LDA run on TiAu2Al (space group Fm-3m) (remark: doubtful) finished: mean Fermi velocity = 4.269 10⁵ m/s
phonons at Γ and the response to a field (r2SCAN) run on AgMg2InS4 (space group Cm) finished: static permittivity, as AMSET was given it = 8.2, polar phonon's effective energy = 32 meV
vdW-DF-cx run on Sr2BiTaO6 (space group R-3) finished: formation energy = -2.88 eV/atom
PET-OMAD-S (machine-learned potential) run on TaN (space group I41md) finished: shear modulus (Hill average) = 193.5 GPa, Young's modulus (Hill average) = 480.6 GPa, elastic constant C11 = 607.2 GPa, elastic constant C12 = 180.1 GPa, elastic constant C13 = 160.0 GPa, elastic constant C33 = 579.1 GPa; vs measured: TaN (hcp): Young's modulus 575.6 GPa
r2SCAN run on corundum-type In2O3 finished: static dielectric constant = 12.1
HSE06 run on BaHgSbH (space group P3m1) finished: calculated band gap = 0.53 eV
r2SCAN run on PtAgCu2 (space group I-4m2) finished: lowest optical phonon at the zone centre (negative if imaginary) = 128.4 cm⁻¹
r2SCAN run on SrCaPb (space group Pnma) finished: density = 5.19 g/cm³, energy above competing phases = -45 meV/atom, cohesive energy = 2.99 eV/atom
r2SCAN+rVV10 run on YGaS (space group P4/nmm) finished: net magnetic moment = 0.00 μB/atom
HSE06 run on Li4TiCuP3 (space group Imm2) finished: calculated least direct gap = 1.96 eV
HSE06 run on RbMnAs (space group P4/nmm) finished: calculated band gap = 1.55 eV
LDA run on Ba2SbTaO6 (space group Fm-3m) finished: shear modulus (Hill average) = 63.11 GPa, Young's modulus (Hill average) = 166.4 GPa, elastic constant C11 = 278.9 GPa, elastic constant C12 = 90.14 GPa, elastic constant C44 = 47.96 GPa